First-principles data

Sr4La5In5Ta2O24 (space group P-1) by DFT-r2SCAN → cell volume V (Z = 1) 569.6 Å³, volume per atom 14.24 Å³
SrHg2Sn2 (space group I4/mmm) by DFT-PBEsol → cell volume V (Z = 2) 277.5 Å³, volume per atom 27.75 Å³
ordered Ge0.875Si0.125 (space group C2/m) by DFT-PBEsol → cell volume V (32 atoms) 721.9 Å³
cubic perovskite rubidium manganese trichloride by r2SCAN+U → cell volume V 130.4 Å³, number of atoms in the cell 5
CaMg2Hf9C3 (space group P-3m1) by DFT-PBEsol → cell volume V 279.6 Å³, number of formula units Z 1
Cu2SnS3 (space group Cc) by DFT-r2SCAN → cell volume V 479.3 Å³, number of atoms in the cell 24, volume per atom 19.97 Å³
Lu6TaO12 (space group R-3) by DFT-PBEsol → cell volume V (hexagonal axes) 721.4 Å³, number of formula units Z 3
VO2 (vanadium dioxide) (space group Fm-3m) by DFT (LDA) → cell volume V 100.7 Å³, number of formula units Z 4
TaWSi2As2 (space group P4mm) by r2SCAN+SOC → cell volume V (6 atoms) 94.24 Å³, volume per atom 15.71 Å³
Zr(HPO3)2 (zirconium phosphite) (space group P-3) by r2SCAN+rVV10 → cell volume V (Z = 1) 135.3 Å³
MnInAl2 (space group I4/mmm) by DFT-PBEsol → cell volume V 124.9 Å³, number of formula units Z 2
ZrAl2Ge (space group I-4m2) by DFT-r2SCAN → cell volume V (Z = 2) 136.6 Å³, volume per atom 17.07 Å³
AlB2-type magnesium diboride (space group P6/mmm) by DFT-r2SCAN → cell volume V (3 atoms) 28.71 Å³
V2WPt8 (space group C2/m) by DFT-r2SCAN → cell volume V (22 atoms) 328.5 Å³
Sc3AlAsS3 (space group Immm) by DFT (LDA) → cell volume V 276.4 Å³, number of formula units Z 2, volume per atom 17.27 Å³
Nb2VRu6Zn3 (space group Immm) by r2SCAN+SOC → cell volume V 338.2 Å³, number of formula units Z 2
MoCu3Se4 (space group P-43m) by DFT-HSE06 → cell volume V (8 atoms) 183.9 Å³
Ba3Mg2Cu2As4 (space group P-3m1) by WC → cell volume V (Z = 1) 278.2 Å³, volume per atom 25.29 Å³
stannite copper cadmium tin selenide (space group I-42m) by DFT-PBEsol → cell volume V (Z = 2) 385.3 Å³
MgCdZn2Te4 (space group Pm) by DFT-PBE → cell volume V 258.5 Å³, number of formula units Z 1
Li2CdSiTe3Se (space group Cm) by PET-OMAD-S (machine-learned potential) → cell volume V 447.0 Å³, number of atoms in the cell 16
ordered Hf0.75Zr0.25O2 (space group I-42m) by DFT-PBEsol → cell volume V (24 atoms) 260.8 Å³
fcc nickel by RPBE → cell volume V (4 atoms) 44.76 Å³
MgSnF4 (space group Pmn2_1) by rev-vdW-DF2 → cell volume V (Z = 2) 153.7 Å³
HfTiSbAs (space group P6_3mc) by DFT-r2SCAN → cell volume V 163.3 Å³, number of atoms in the cell 8
H4SnNCl3 (space group R3) by rVV10 (remark: doubtful: it relaxed to a cell whose proportions differ from the given one's by over 8%) → cell volume V (hexagonal axes, Z = 3) 517.1 Å³
Pb3ZnSe4 (space group P4/mmm) by r2SCAN+SOC → cell volume V (Z = 1) 218.1 Å³
NiSe2 (nickel diselenide) (space group P-3m1) by rev-vdW-DF2 → cell volume V 53.73 Å³, number of atoms in the cell 3
SrVReO6 (space group P4/nmm) by r2SCAN+U → cell volume V 223.6 Å³, number of formula units Z 2
η-carbide-type Ti4Ni2O by optB86b-vdW → cell volume V 1420 Å³, number of formula units Z 16
InGaP2 (space group P3m1) by DFT-r2SCAN → cell volume V 91.78 Å³, number of formula units Z 1
anti-ReO3-type sodium nitride by DFT-PBEsol → cell volume V 103.5 Å³, number of formula units Z 1